{"formula": "tetragonal Zr5Cd3", "sg": "P4/mmm", "xc": "DFT-r2SCAN", "volume of the conventional unit cell [Å³]": 176.9, "number of atoms in the cell": 8}
{"formula": "orthorhombic Na2MnCl4", "sg": "Pbam", "xc": "DFT-PBEsol", "unit cell volume (14 atoms) [Å³]": 309.1}
{"formula": "CrRhIr3", "sg": "Cm", "xc": "DFT-r2SCAN", "unit cell volume (Z = 4) [Å³]": 277.0}
{"formula": "YScInN3", "sg": "C2/m", "xc": "SevenNet-0 (machine-learned potential)", "cell volume V [Å³]": 316.2, "number of formula units Z": 4}
{"formula": "monoclinic Rb7AgCrMo7Sb8O48", "sg": "Cm", "xc": "DFT-r2SCAN", "cell volume (Z = 2) [Å³]": 2193, "volume per atom [Å³]": 15.23}
{"formula": "AlB2-type BaGa2", "xc": "DFT-PBE", "unit cell volume [Å³]": 88.73, "number of atoms in the cell": 3, "volume per atom [Å³]": 29.58}
{"formula": "hexagonal KSnAs", "sg": "P6_3mc", "xc": "DFT (LDA)", "volume of the conventional unit cell [Å³]": 176.4, "number of formula units Z": 2}
{"formula": "orthorhombic ZrNbSi2", "sg": "Pmc2_1", "xc": "DFT-PBEsol", "volume of the conventional unit cell (16 atoms) [Å³]": 258.9}
{"formula": "rhombohedral SnHgTiTe4", "sg": "R3m", "xc": "rVV10", "cell volume (hexagonal axes, 21 atoms) [Å³]": 653.1, "volume per atom [Å³]": 31.10}
{"formula": "trigonal TbErGeBr2", "sg": "P3m1", "xc": "r²SCAN+rVV10", "volume of the conventional unit cell (Z = 1) [Å³]": 141.7}
{"formula": "B2 RhIn", "xc": "DFT (LDA)", "unit cell volume [Å³]": 31.58, "number of formula units Z": 1}
{"formula": "NaCl-type sodium iodide", "xc": "SevenNet-0 (machine-learned potential)", "unit-cell volume [Å³]": 276.3, "number of atoms in the cell": 8}
{"formula": "AuAlSe2", "sg": "Pmn21", "xc": "PBE+D3(BJ)", "unit-cell volume [Å³]": 186.2, "number of formula units Z": 2}
{"formula": "monoclinic Hg2NbCl7", "sg": "Cm", "xc": "r²SCAN+rVV10", "unit cell volume [Å³]": 534.2, "number of formula units Z": 2}
{"formula": "orthorhombic Li3SbO4 (lithium orthoantimonate)", "sg": "Pmn2_1", "xc": "RPBE", "unit cell volume [Å³]": 204.4, "number of formula units Z": 2}
{"formula": "Y8Ti5Tc3O28", "sg": "R-3m", "xc": "r²SCAN+U", "cell volume (hexagonal axes, Z = 3) [Å³]": 1567}